DFT results

BaCrSb<sub>2</sub> (I4/mmm, tetragonal) / CHGNet 0.3.0 (machine-learned potential) (remark: doubtful: it relaxed to a cell whose proportions differ from the given one's by over 8%) / volume of the conventional unit cell 486.8 Å³ / number of atoms in the cell 16 / volume per atom 30.42 Å³
In<sub>3</sub>AlNAs<sub>3</sub> (P3m1, trigonal) / PET-MAD-S 1.6 (machine-learned potential) / volume of the conventional unit cell 187.3 Å³ / number of formula units Z 1
Ta<sub>2</sub>FeCoPt<sub>4</sub> (Cmmm, orthorhombic) / PET-OMat-S (machine-learned potential) / volume of the conventional unit cell 237.5 Å³ / number of formula units Z 2
Ga4As3P (P-43m) / DFT (PBEsol) / volume of the conventional unit cell (8 atoms) 178.8 Å³
marcasite-type CuSe<sub>2</sub> / PET-OMat-S (machine-learned potential) / volume of the conventional unit cell 119.2 Å³ / number of formula units Z 2 / volume per atom 19.87 Å³
UO<sub>2</sub>Cl<sub>2</sub> (Pnma, orthorhombic) / r2SCAN+rVV10 / volume of the conventional unit cell (Z = 4) 414.2 Å³ / volume per atom 20.71 Å³
TaTe2 (R-3m) / r2SCAN+rVV10 / volume of the conventional unit cell (hexagonal axes) 250.3 Å³ / number of formula units Z 3
RbSrBiF<sub>6</sub> (Cm, monoclinic) / r2SCAN+U / volume of the conventional unit cell 308.3 Å³ / number of atoms in the cell 18
Ga3AsTe3 (R3m) / PET-OMAD-S (machine-learned potential) / volume of the conventional unit cell (hexagonal axes, Z = 3) 557.2 Å³
TiCo2Rh (P4/mmm) / r2SCAN meta-GGA / volume of the conventional unit cell (Z = 1) 48.42 Å³
MgNi<sub>2</sub>Ge<sub>2</sub> (P-3m1, trigonal) / HSE06 hybrid DFT / volume of the conventional unit cell 72.35 Å³ / number of formula units Z 1
CuAu-I-type MnNi / DFT (PBE) / volume of the conventional unit cell 23.40 Å³ / number of atoms in the cell 2 / volume per atom 11.70 Å³